Simulation summary

* Sr$_{3}$Ca$_{3}$As$_{4}$Bi$_{2}$ in P$\bar{6}$2m, no. 189: PBEsol volume of the conventional unit cell 367.0 Å³, number of formula units Z 1, volume per atom 30.59 Å³
* HfFe$_{2}$O$_{4}$ in Fd$\bar{3}$m, no. 227: PBE volume of the conventional unit cell (Z = 8) 674.8 Å³, volume per atom 12.05 Å³